| compound | symmetry | method | result |
|---|---|---|---|
| trigonal KLiIrCl₆ | P3̄1c, No. 163 | r2SCAN+rVV10 | net moment 0.11 μB per atom |
| monoclinic LaY₅P₆ | C2/m, No. 12 | r2SCAN | bulk modulus 87 GPa |